Computed values

According to HSE06+D3(BJ), the point defect Vac_Hf (q = 0) in trigonal HfI3 in P-31m (calculated in a cell of 24 atoms) has a computed widest gap in the density of states around EF of 1.333 eV and a computed E_gap (HOMO-LUMO) of 1.333 eV.
At the r2SCAN level, the point defect Mo_Cr (6-fold site) in triclinic Cr3AgO8 in P-1 (substitution level 1/9) shows a computed widest gap in the density of states around EF of 0.349 eV and a computed E_gap (HOMO-LUMO) of 0.185 eV.